First-principles data

We ran DFT-r2SCAN on Sr4RhSbO8 (C2/m) and found that its volume of the unit cell is 398.9 Å³ and its number of formula units Z is 2.
When KYS2 (R-3m) is calculated with DFT-r2SCAN, the volume of the unit cell (hexagonal axes) is 310.5 Å³, the number of formula units Z is 3 and the volume per atom is 25.88 Å³.
We ran DFT-r2SCAN on LaYCo2C2 (lanthanum yttrium cobalt carbide) (#132) and found that its volume of the unit cell (Z = 2) is 197.2 Å³.
We ran DFT-HSE06 on the Rh-Au-Zn compound RhAu2Zn3 (#123) and found that its volume of the unit cell (6 atoms) is 90.39 Å³ and its volume per atom is 15.07 Å³.
We ran DFT-r2SCAN on YRhSi3 (I4mm) and found that its volume of the unit cell is 168.5 Å³ and its number of formula units Z is 2.
We ran DFT-r2SCAN on CuTaF6 (copper tantalum fluoride) (#87) and found that its volume of the unit cell is 258.2 Å³, its number of formula units Z is 2 and its volume per atom is 16.14 Å³.
When beryllium phosphide (#142) is calculated with DFT-r2SCAN, the volume of the unit cell is 2114 Å³, the number of formula units Z is 32 and the volume per atom is 13.21 Å³.
When orthorhombic chromium monoboride is calculated with DFT-r2SCAN, the volume of the unit cell (8 atoms) is 66.08 Å³.
When La4AlGa3O12 (lanthanum aluminum gallium oxide) (#2) is calculated with PET-OMat-S (machine-learned potential), the volume of the unit cell (20 atoms) is 239.6 Å³.
We ran DFT-PBEsol on indium bismuthide (#129) and found that its volume of the unit cell is 117.0 Å³, its number of formula units Z is 2 and its volume per atom is 29.25 Å³.
When the Mo-Ag-Ni compound MoAgNi2 (#25) is calculated with MACE-MPA-0 (machine-learned potential), the volume of the unit cell (Z = 1) is 54.79 Å³.
When CsKAc2Cl8 (cesium potassium actinium chloride) (#74) is calculated with PET-MAD-S 1.6 (machine-learned potential), the volume of the unit cell is 1572 Å³, the number of formula units Z is 4 and the volume per atom is 32.75 Å³.
When NbMoW4CN5 (#6) is calculated with r2SCAN+rVV10, the volume of the unit cell (12 atoms) is 123.0 Å³ and the volume per atom is 10.25 Å³.
When In5AlN4As2 (P3m1) is calculated with DFT-HSE06, the volume of the unit cell is 218.4 Å³, the number of formula units Z is 1 and the volume per atom is 18.20 Å³.
When potassium tetraiodoaurate (#14) is calculated with DFT-r2SCAN, the volume of the unit cell (Z = 4) is 982.2 Å³.
We ran DFT-r2SCAN on Ge3Sn (#156) and found that its volume of the unit cell (4 atoms) is 103.3 Å³.
When the Nb-Mo compound Nb2Mo3 (#166) is calculated with MACE-MPA-0 (machine-learned potential), the volume of the unit cell (hexagonal axes, 15 atoms) is 249.0 Å³.
We ran DFT-PBE on the La-Pd-Ga compound LaPdGa2 (#65) and found that its volume of the unit cell (16 atoms) is 348.0 Å³.
When the Ru-Fe-Pd compound RuFe2Pd (#123) is calculated with MACE-MPA-0 (machine-learned potential) (remark: not the ground state), the volume of the unit cell is 54.72 Å³ and the number of formula units Z is 1.
We ran MS2 on Y2VAsO8 (#119) and found that its volume of the unit cell is 319.4 Å³, its number of atoms in the cell is 24 and its volume per atom is 13.31 Å³.
When Co2VGeSi2 (#123) is calculated with DFT-PBEsol, the volume of the unit cell (6 atoms) is 70.02 Å³ and the volume per atom is 11.67 Å³.
We ran MS1 on Be2Ag4SiGeSe8 (Amm2) and found that its volume of the unit cell is 728.0 Å³ and its number of atoms in the cell is 32.
We ran r2SCAN+U on Ba3Ni2O5 (barium nickel oxide) (#71) and found that its volume of the unit cell is 314.4 Å³ and its number of atoms in the cell is 20.
We ran DFT-r2SCAN on the Co-Pt-Mn compound Co3PtMn4 (#229) and found that its volume of the unit cell is 200.0 Å³ and its number of atoms in the cell is 16.